First-principles data

At the r²SCAN level, PdPt7Ge2Bi2 (space group I4/mmm) shows a Pd 4d contribution to N(E_F) in states per eV per Pd atom of 0.72, a Pt 5d contribution to N(E_F) in states per eV per Pt atom of 0.42, a Ge 4s contribution to N(E_F) in states per eV per Ge atom of 0.045, a Ge 4p contribution to N(E_F) in states per eV per Ge atom of 0.26, a Bi 6s contribution to N(E_F) in states per eV per Bi atom of 0.057 and a Bi 6p contribution to N(E_F) in states per eV per Bi atom of 0.46.
At the r²SCAN level, HfZr2Ni3PdAs4 (space group Pm) shows a Hf 5d contribution to N(E_F) in states per eV per Hf atom of 0.16, a Zr 4d contribution to N(E_F) in states per eV per Zr atom of 0.18, a Ni 3d contribution to N(E_F) in states per eV per Ni atom of 0.14, a Pd 4d contribution to N(E_F) in states per eV per Pd atom of 0.063, an As 4s contribution to N(E_F) in states per eV per As atom of 0.004 and an As 4p contribution to N(E_F) in states per eV per As atom of 0.057.
At the r²SCAN level, Ni3Au5 (space group Cmmm) shows a Ni 3d contribution to N(E_F) in states per eV per Ni atom of 1.22 and an Au 5d contribution to N(E_F) in states per eV per Au atom of 0.15.
At the r²SCAN+rVV10 level, Rb2MgU2Se6 (space group C2/m) shows a U 6d contribution to N(E_F) in states per eV per U atom of 0.056, a U 5f contribution to N(E_F) in states per eV per U atom of 1.06 and a Se 4p contribution to N(E_F) in states per eV per Se atom of 0.049.
At the r²SCAN level, ZrNbRu2 (space group P4/mmm) shows a Zr 4d contribution to N(E_F) in states per eV per Zr atom of 0.36, a Nb 4d contribution to N(E_F) in states per eV per Nb atom of 0.98 and a Ru 4d contribution to N(E_F) in states per eV per Ru atom of 0.69.
According to r²SCAN+U+rVV10, LiCo2Cl6 (space group C2/c) has a Co 3d contribution to N(E_F) in states per eV per Co atom of 0.70 and a Cl 3p contribution to N(E_F) in states per eV per Cl atom of 0.36.
According to r²SCAN, GdPdTl (space group P-62m) has a Gd 5d contribution to N(E_F) in states per eV per Gd atom of 0.67, a Gd 4f contribution to N(E_F) in states per eV per Gd atom of 0.065, a Pd 4d contribution to N(E_F) in states per eV per Pd atom of 0.14, a Tl 6s contribution to N(E_F) in states per eV per Tl atom of 0.025 and a Tl 6p contribution to N(E_F) in states per eV per Tl atom of 0.58.
At the r²SCAN level, Sc6MoSb2 (space group P-62m) shows a Sc 3d contribution to N(E_F) in states per eV per Sc atom of 0.50, a Mo 4d contribution to N(E_F) in states per eV per Mo atom of 0.075, a Sb 5s contribution to N(E_F) in states per eV per Sb atom of 0.008 and a Sb 5p contribution to N(E_F) in states per eV per Sb atom of 0.052.